Simulation summary

compound; space group; system; functional; remark; result
ordered Cs0.75Rb0.25F; Pm-3m; -; PBEsol; -; volume 25.5 Å³/atom
LuIrAs; P-62m; -; r2SCAN; -; "density 14.02 g/cm³; energy above competing phases 85 meV/atom; cohesive energy 5.83 eV/atom; states at Fermi level 0.44 per eV per atom"
PtCuBe2; Fm-3m; -; LDA; -; "density 11.29 g/cm³; states at Fermi level 0.30 per eV per atom"
InGaAlP3; P3m1; -; GFN1-xTB (tight binding); -; bulk modulus 71 GPa
SbAlSe3; P3m1; -; PBE+D3(BJ); doubtful; static dielectric constant 21.1
Na4I3F; Pm-3m; -; PET-OMAD-S (machine-learned potential); doubtful: the cell and its end members may not have kept one structure; energy of mixing from NaI and NaF in the Fm-3m structure 184.1 meV/atom
NiAs-type TiSe; P63/mmc; -; r2SCAN; -; "density 5.83 g/cm³; energy above competing phases 34 meV/atom; cohesive energy 4.85 eV/atom; states at Fermi level 0.56 per eV per atom"
cubic ReO3; Pm-3m; -2.25% uniaxial strain along [110]; PET-OMAD-S (machine-learned potential); -; "energy relative to the unstrained cell 5.078 meV/atom; uniaxial stress, positive in tension -5.467 GPa"
Ca3PtGe2; Pnma; -; a learned potential, on a structure that the potential relaxed and DFT didn't; -; "volume by a learned potential, on a structure that it relaxed and DFT didn't 24.91 Å³ per atom; formation energy by a learned potential, on a structure that it relaxed and DFT didn't -0.713 eV per atom; energy above rivals by a learned potential, on a structure that it relaxed and DFT didn't 74 meV per atom"
InTiNbN4; Ima2; -; r2SCAN; -; net magnetic moment 0.00 μB/atom
thorium oxide telluride; P4/nmm; temperature: 300; PET-OMat, anharmonic (SCPH), on a structure that the potential relaxed and DFT didn't; -; "vibrational free energy at 300 K by SCPH in a learned potential -22.3 meV per atom; temperature from which it is stable by SCPH in a learned potential 0.0 K"
KRhI4; P2/c; -; r2SCAN+rVV10; -; formation energy -0.67 eV/atom
wurtzite cadmium(II) telluride; P6_3mc; at 1.5 GPa; PBEsol; -; lowest optical phonon at the zone centre (negative if imaginary) 25.30 cm⁻¹
ordered Ge0.5Si0.5H3Br; Cm; -; r2SCAN+D4; -; formation energy -0.18 eV/atom
CuBeGe2SiAs5; P1; -; HSE06; -; "calculated least direct gap 1.33 eV; density 4.99 g/cm³; energy above competing phases 14 meV/atom"
LiIn5Se8; P-42m; -; r2SCAN; -; calculated band gap 1.16 eV
chromium(VI) sulfide; Im-3; -; PBE; -; volume 16.1 Å³/atom
manganese(II) antimonate; P-31m; -; r2SCAN; -; magnetisation μ0M in r2SCAN 0.00 T
TbWB4; Cmmm; -; PBE; -; "density 9.98 g/cm³; energy above competing phases 7 meV/atom; states at Fermi level 0.07 per eV per atom"
Fe2CoPt(001) slab; Cmcm; 8.1 Å film; PBEsol; -; "density of states within about 0.2 eV of the Fermi level 0.768 states/eV per atom; spin polarisation near the Fermi level -50.28 %; largest spin moment on one atom 3.008 μB"
KNiPS4; P42/mnm; +3% biaxial strain in the (001) plane, other dimensions held; r2SCAN; -; calculated smallest direct gap 1.187 eV
SrCu2O4; Fmmm; no spin; r2SCAN; -; bulk modulus 79 GPa
RbOsV2O8; C2/m; -; r2SCAN; -; "density 4.18 g/cm³; cohesive energy 5.53 eV/atom"
K2Ca(TeO3)2; R-3m; -; HSE06; -; calculated band gap 4.89 eV